[HSE06] CsPbInCl6 in P312, uniaxial strain ε = -1.6% along [11-20]: crystallographic density Dx = 3.267 g/cc, average distance from each atom to its closest neighbor = 2.687 Å, distance from lead to the closest atom in its first coordination shell = 2.892 Å, longest center-to-vertex distance in the Pb coordination polyhedron = 2.919 Å, average lateral strain = 0.693 %
[PBEsol with spin–orbit coupling] C15 NaAu2: SC transition temperature (mu star = 0.10) = 0.00 K, SC transition temperature (mu star = 0.16) = 0.00 K
[r2SCAN] ZnH2C4O4 in C2/c: per-atom electron population of the occupied O(2p) states = 4.8, occupied O 2p band center relative to the valence band maximum = -2.87 eV
[r2SCAN] EuRuGa in P4/nmm: Ru–Ga nearest-neighbor distance = 2.50 Å, Eu–Ru nearest-neighbor distance = 3.03 Å
[r2SCAN+U and HSE06] Ag2FeInO4 in P-3m1: ε(0) = 12
[r2SCAN+U] RbCoOs2O8 in C2/m: density of states at the Fermi energy = 0.35 per eV per atom
[rev-vdW-DF2] ZrVS3Se in P3m1: net spin moment = 0.2 μ_B/atom
[PBEsol] RhPdZnGa in F-43m: min. optical phonon freq. at Γ (imag. as negative) = 153.3 cm^-1